DFT results

r2SCAN+DMFT at 600 K with a fixed double counting gives Hf3V8Cr (space group P-4m2) (double counting: fixed, bands: r2scan, kelvin: 600) a minimum of the magnetic-ion character at the VBM and at the CBM (DMFT, 0 if gapless or if the gap is set by a wide band) of 0.00 %.

DFT-r2SCAN predicts that the 189Os Mössbauer spectrum of Rb2K2OsO4 (space group C2/m) has a δ(Os) relative to the ¹⁸⁹Ir source of -1.99 mm/s.

MS-PBEl gives RbYIn2I6 (space group R3) an atomic volume of 51.9 Å3/atom.

r2SCAN+rVV10 with HSE06 band edges gives interstitial Te in K2Te (space group Fm-3m) (remark: further charges may be stable) a zero-phonon line for hole capture in charge state -1 of 1.87 eV, a Franck–Condon shift for hole capture at charge -1 of 1.03 eV, a PL peak position for radiative hole capture by the -1 charge state of 0.85 eV and an emission FWHM at 300 K for hole capture in charge state -1 of 0.54 eV.